DFT results

Formula  Symmetry  Theory  Remark  Bulk elastic modulus [GPa]
Ca2PdSn6  #38  DFT (r2SCAN)  -  48
AlCrLu2O6  #123  DFT (PBEsol)  not the ground state  216